Simulation summary

With r²SCAN+rVV10, we obtain for a film of B1 MgO(100) on face-centered cubic Pd(100) (remark: an idealized interface; this method failed its lab check) a frozen-ion inverse interfacial capacitance of -1.3 m²/F and a clamped-ion EOT penalty of -0.5 angstrom.